{"compound": "V8Au", "space_group": "I4/mmm", "system": "+1% biaxial strain in the (001) plane", "method": "r²SCAN", "minimum optical phonon frequency ω_min at the Γ point (imaginary modes negative) [cm-1]": 111.7}
{"compound": "skippenite (Bi2Se2Te)", "system": "+3.6% [1-100]/[11-20] shear strain", "method": "GFN1-xTB (tight binding)", "minimum optical phonon frequency ω_min at the Γ point (imaginary modes negative) [cm-1]": 46.07}